When Ru2Pt in R32 is calculated with optB88-vdW, the cell volume (hexagonal axes, Z = 6) is 259.1 Å³ and the volume per atom is 14.40 Å³.
We ran r²SCAN on Sc6Se5S in C2/m and found that its cell volume (Z = 2) is 482.2 Å³ and its volume per atom is 20.09 Å³.
We ran HSE on LiHg2TlTe4 in I-42m and found that its cell volume is 555.0 Å³ and its number of atoms in the cell is 16.
We ran r²SCAN+SOC on GaAl2BAs4 in Pm and found that its cell volume (8 atoms) is 162.9 Å³ and its volume per atom is 20.37 Å³.
When HgPt3O4 in Cmmm is calculated with r²SCAN, the cell volume is 223.2 Å³ and the number of atoms in the cell is 16.
When Nb4C3 in Pm-3m is calculated with r²SCAN+rVV10, the cell volume is 87.50 Å³ and the number of atoms in the cell is 7.
When K4NaNp3O8 in R-3m is calculated with r²SCAN+U, the cell volume (hexagonal axes, Z = 3) is 808.3 Å³.
When CsNaAg2Se2 in P-3m1 is calculated with PET-OMAD-S (machine-learned potential), the cell volume is 155.1 Å³, the number of formula units Z is 1 and the volume per atom is 25.85 Å³.
We ran GGA-PBEsol on L12 Pd3Au and found that its cell volume (4 atoms) is 60.49 Å³.
When PdAs2 in Pa-3 is calculated with r²SCAN, the cell volume (Z = 4) is 219.1 Å³.
When WMoGeSi3 in Amm2 is calculated with r²SCAN, the cell volume (12 atoms) is 165.5 Å³.
We ran PET-OMat-S (machine-learned potential) on SrPdSb3 in I4mm and found that its cell volume (Z = 2) is 277.7 Å³.